Q: What does SevenNet-l3i5+D3(BJ) (machine-learned potential) give for C3H20N4O10 (Fmm2)?
A: The unit cell volume (148 atoms) is 1173 Å³.

Task: estimate the HSE result for monoclinic MoWNi8 (P2/m) (remark: doubtful: the cell isn't fully relaxed).
Answer: cell volume 123.8 Å³, number of formula units Z 1 and volume per atom 12.38 Å³

Task: estimate the GGA-PBEsol result for ZnCdTe2 (P-4m2).
Answer: volume of the unit cell (4 atoms) 123.9 Å³

Task: estimate the r²SCAN+rVV10 result for monoclinic Cs2SnSe2S (C2/m).
Answer: conventional cell volume 918.7 Å³, number of formula units Z 4 and volume per atom 38.28 Å³

Q: What does GGA-PBEsol give for tetragonal BaSrCa2Sb2O (I4mm)?
A: The cell volume V (14 atoms) is 396.4 Å³.

Q: What does PET-OMat-S (machine-learned potential) give for tetragonal Sr2As (I4/mmm)?
A: The volume of the conventional unit cell (12 atoms) is 403.0 Å³ and the volume per atom is 33.58 Å³.

Task: estimate the GGA-PBEsol result for CsCl-type CsBr (Pm-3m).
Answer: unit cell volume 76.22 Å³, number of atoms in the cell 2 and volume per atom 38.11 Å³

Q: What does HSE give for PtCu6 (P-1)?
A: The volume of the unit cell (7 atoms) is 87.74 Å³.

Q: What does r²SCAN give for orthorhombic Ag2Nb3Se6 (Pbcn)?
A: The unit-cell volume (Z = 4) is 965.8 Å³.

Q: What does PET-OMat-S (machine-learned potential) give for orthorhombic CaO2 (calcium peroxide) (Pna21)?
A: The unit cell volume (12 atoms) is 154.3 Å³.

Q: What does PET-OMat-S (machine-learned potential) give for tetragonal FeP2 (iron diphosphide) (I4/mcm)?
A: The cell volume V is 143.7 Å³, the number of formula units Z is 4 and the volume per atom is 11.98 Å³.

Task: estimate the MACE-MPA-0 (machine-learned potential) result for tetragonal Hg3STe2 (I-4m2).
Answer: unit cell volume 403.2 Å³ and number of formula units Z 2

Q: What does SCAN give for PtCoSi (F-43m)?
A: The unit-cell volume is 159.0 Å³ and the number of formula units Z is 4.

Q: What does HSE give for orthorhombic Mg10Ni3O16 (Pmmn)?
A: The volume of the conventional unit cell is 566.1 Å³ and the number of formula units Z is 2.

Task: estimate the r²SCAN+rVV10 result for tetragonal TlSn2Cl5 (I4/mcm).
Answer: volume of the unit cell 868.5 Å³, number of atoms in the cell 32 and volume per atom 27.14 Å³

Q: What does GGA-PBEsol give for Ni3InPbS2 (R-3m)?
A: The conventional cell volume (hexagonal axes) is 346.1 Å³ and the number of formula units Z is 3.

Task: estimate the r²SCAN result for cubic MgZrRuIr (F-43m).
Answer: unit cell volume (Z = 4) 257.9 Å³

Task: estimate the PET-OMAD-S (machine-learned potential) result for Si5C4Ge (R3m).
Answer: unit cell volume (hexagonal axes) 371.0 Å³, number of formula units Z 3 and volume per atom 12.37 Å³

Task: estimate the r²SCAN+SOC result for tetragonal Mg3Cu2Tl (P4/mmm).
Answer: cell volume V (Z = 1) 108.3 Å³

Task: estimate the r²SCAN+U result for trigonal BiNiReO6 (P312).
Answer: volume of the conventional unit cell (Z = 1) 113.5 Å³ and volume per atom 12.61 Å³

Q: What does GGA-PBEsol give for monoclinic InScAlN3 (P21)?
A: The unit cell volume is 157.8 Å³ and the number of formula units Z is 2.

Q: What does r²SCAN give for cubic NaMgSb (F-43m)?
A: The volume of the unit cell (12 atoms) is 334.0 Å³.

Q: What does GGA-PBEsol give for orthorhombic Nb3PtN (Pmmm)?
A: The cell volume is 72.48 Å³ and the number of formula units Z is 1.

Task: estimate the PET-MAD-S 1.6 (machine-learned potential) result for In4GaSb5 (Imm2).
Answer: volume of the conventional unit cell (20 atoms) 674.1 Å³